Calculated properties

[r²SCAN] La2Cu2O5 [Cc]: Curie Weiss temperature = -58 K